Simulation summary

| compound | symmetry | case | method | result |
|---|---|---|---|---|
| MoTe | P63/m | (31-40) surface | PBEsol | work function 4.89 eV |
| orthorhombic Pd₂GeSi | Pmc2₁ | - | r²SCAN | formation energy per atom -0.45 eV atom⁻¹ |